r2SCAN run on cubic Rh3ZrB (111) surface [Pm-3m, cubic], half a layer of B termination above ZrRh3 finished: E_surf = 2.2 J/m²